First-principles data

Ca2AuAs2 [#12]; r2SCAN meta-GGA; Drude plasma frequency: 1.34 eV; rms band velocity at the Fermi level: 6.00 ×10⁵ m/s; ρλ: 171 ×10⁻¹⁶ Ω m²; lowest plasma frequency ω_p: 0.53 eV; ω_p,max: 1.75 eV; best-axis ρλ: 101 ×10⁻¹⁶ Ω m²
Cd5SSe3Te [#160]; SevenNet-l3i5 (machine-learned potential); lowest zone-center optical phonon frequency (negative if imaginary): 21.63 cm^-1
SnGe4Te5 [#8]; r²SCAN+rVV10; E_form: -0.1 eV atom⁻¹
Zr2V2C3 [#12]; linear response in r²SCAN; electron-phonon interaction constant λ: 0.40
ScNiCu2 [#139]; r2SCAN meta-GGA; ⟨q_Bader⟩(Sc): 1.51 e; ⟨q_Bader⟩(Ni): -0.67 e; ⟨q_Bader⟩(Cu): -0.42 e
Sr3VTiO7 [#139], randomly substituted solid solution; r²SCAN+U; E_form: -3.2 eV atom⁻¹
CaPdNpO6 [#163]; r2SCAN meta-GGA; E_above_hull: 31 meV per atom; cohesive energy of the solid: 5.35 eV atom⁻¹; mass per unit volume: 6.45 g cm⁻³; heat of formation with spin-orbit effects included: -2.323 eV atom⁻¹
HoIrGe2 [Immm], at 600 K; r2SCAN meta-GGA (remark: metallic, and in good metals electrons carry most of the heat; the lattice part leaves out scattering by electrons, so may be too high); κ_ph ∥ a: 2.5 W/mK; κ_lat (b axis): 2.6 W/mK; c-axis phonon thermal conductivity k_ph: 1.6 W/mK
Ba2Mg2As3 [#12]; r²SCAN+rVV10 and r²SCAN; dimensionless Fröhlich coupling strength for electrons: 1.13; binding energy of the electron polaron: 26 meV; polaron-renormalized electron effective mass: 0.77 m_e; Fröhlich polaron coupling constant for holes: 1.21; polaronic binding energy of a hole: 27 meV; hole polaron effective mass: 0.85 m_e
hexagonal TiSe(10-10)/monoclinic ZrO2(11-1) interface; r²SCAN+rVV10; closest atomic contact across the interface: 1.87 angstrom; interface dipole potential step ΔV: 0.111 eV
YScPdGa [#38]; r2SCAN meta-GGA; real part ε_1 of the complex permittivity for 633 nm light: -2.4; imaginary relative permittivity (2nk) at 633 nm: 18
SrAu5 [#191]; r2SCAN meta-GGA; Fermi-level density of states: 0.34 per eV per atom
K2YBiS4 [P2/m], +2.25% uniaxial strain along [100], other dimensions held; r²SCAN+D3(BJ); calculated band gap: 2.5 eV
Ta–Ba–Si–Zr–O glass (17 at.% Ta, 8.3 at.% Ba, 5.7 at.% Si, 2.3 at.% Zr and 66.7 at.% O); r²SCAN+rVV10 (remark: a learned potential made the glass; this method failed its lab check; its conductivities tend to be low); thermal conductivity (Allen-Feldman, 600 K): 0.655 W/mK
half-Heusler LuNiSb [#216]; r2SCAN meta-GGA; E_above_hull: 0.0 meV per atom; cohesive energy of the solid: 4.80 eV atom⁻¹; mass per unit volume: 9.79 g cm⁻³; heat of formation with spin-orbit effects included: -0.956 eV atom⁻¹
Ti2CSi MAX phase, (0001) biaxial strain, ε_∥ = +1.5%, ε_⊥ = 0; HSE06 hybrid DFT; lowest zone-center optical phonon frequency (negative if imaginary): 118.2 cm^-1
Mg2PtAu [#123]; r2SCAN meta-GGA; N(E_F) with SOC: 0.31 per eV per atom
WO3 glass, interstitial Ti atom (Ti_i); HSE06 hybrid DFT (remark: this method failed its lab check; a learned potential made the glass); σ[ε(+4/+3)] over sites, level referenced to the VBM: 0.34 eV
Ca6MgCd3Ga2 [I4mm]; HSE03; calculated band gap: 0.0 eV
cobalt sulfarsenide [#31]; r2SCAN meta-GGA; calculated minimum direct energy gap: 1.07 eV
AcNiO3 [Pm-3m]; r²SCAN+U; total magnetic moment per atom: 0.2 μB per atom
Ba4IrGa3 [#25]; r2SCAN meta-GGA; elastic modulus c11: 59.9 GPa; elastic modulus c12: 12.6 GPa; elastic modulus c13: 18.0 GPa; elastic modulus c22: 49.8 GPa; elastic modulus c23: 26.2 GPa; elastic modulus c33: 27.5 GPa
ZnGaON [#26], at T = 600 K; r2SCAN meta-GGA; κ_ph: 16 W/mK; lattice thermal conductivity κ_l in the absence of isotopic disorder: 17 W/mK; phonon thermal conductivity for a grain size of 100 nm: 8.7 W/mK; thermal diffusivity of the lattice: 5.0 mm²/s; volumetric heat capacity at constant volume: 3.28 MJ/(m³ K); heat-capacity-weighted anharmonic linewidth (% of frequency): 2.4
AuCu3-type YTl3; r2SCAN meta-GGA; E_form: -0.3 eV atom⁻¹
Cs2TlPbBr6 [#14]; r²SCAN+rVV10; mean atomic volume: 38 Å³ per atom
CsGaHP3O10 [#5], electron transport; r²SCAN with spin–orbit coupling; thermopower at 900 K for a doping level of 1e+18 cm⁻³: -546 μV K⁻¹; thermopower at 900 K for a doping level of 1e+19 cm⁻³: -349 μV K⁻¹; thermopower at 900 K for a doping level of 1e+20 cm⁻³: -165 μV K⁻¹
BeZnGe2As4 [#82]; SevenNet-l3i5 (machine-learned potential); lowest zone-center optical phonon frequency (negative if imaginary): 74.33 cm^-1
glaserite-type K3ScV2O8, electron transport; r²SCAN with spin–orbit coupling; largest ratio of power factor to scattering time at 300 K: 11 ×10¹⁰ W/(m K² s); largest ratio of power factor to scattering time at 600 K: 23 ×10¹⁰ W/(m K² s); largest ratio of power factor to scattering time at 900 K: 32 ×10¹⁰ W/(m K² s)
Zn8Al [#139]; r2SCAN meta-GGA; dip position in the reflection spectrum: 470 nm; reflectance at the dip: 74 %
C15H15NO3S [#2]; r²SCAN+rVV10; number of 2p electrons per carbon atom in filled states: 2.9; occupied C 2p band centre relative to the VBM: -4.17 eV; number of 1s electrons per hydrogen atom in filled states: 0.7; occupied H 1s band centre relative to the VBM: -5.16 eV; number of 2p electrons per oxygen atom in filled states: 4.7; occupied O 2p band centre relative to the VBM: -3.34 eV
Sc8IrPd2 [#12]; r2SCAN meta-GGA; volume-normalised absorption cross-section of a small spherical particle in water over 400–700 nm: 18 μm²/μm³; volume-normalised absorption cross-section of a small spherical particle in water over 700–1350 nm: 5.6 μm²/μm³
SrAgAl [#14]; r2SCAN meta-GGA; B_0: 42 GPa